Compound  Space group  Method  Result
CdHgS2  P3m1, trigonal  rev-vdW-DF2  unit cell volume 104.0 Å³; number of formula units Z 1; volume per atom 26.00 Å³
Mg2IrCuN2  Pmmm, orthorhombic  GGA-PBEsol  conventional cell volume (Z = 1) 79.73 Å³
Ir2Ni2GeSi  P4mm, tetragonal  rev-vdW-DF2  unit-cell volume 77.65 Å³; number of atoms in the cell 6
Th3B2C3  P2/m  GGA-PBEsol  unit-cell volume 123.4 Å³; number of formula units Z 1
MoFeP  Pnma, orthorhombic  PET-OMAD-S (machine-learned potential)  unit cell volume 141.4 Å³; number of formula units Z 4
WAs2O7  P1, triclinic  r²SCAN+U  cell volume V 571.2 Å³; number of atoms in the cell 40
KRa2IO6  Fm-3m, cubic  r2SCAN meta-GGA  unit cell volume 668.8 Å³; number of formula units Z 4
Pt5Sn  Cmmm, orthorhombic  r²SCAN+SOC  conventional cell volume (12 atoms) 191.4 Å³; volume per atom 15.95 Å³